amorphous Ge31Te37Se32 by r²SCAN+rVV10 (remark: a learned potential made the glass) → mean Born charge (Ge) 2.23 e, mean Born charge (Se) -1.57 e, mean Born charge (Te) -0.53 e
Sr<sub>2</sub>MnHfO<sub>6</sub> (C2/m), T/K = 600 by r²SCAN+U → frequency below which heat is carried (50%) 148 cm-1, frequency below which heat is carried (90%) 405 cm-1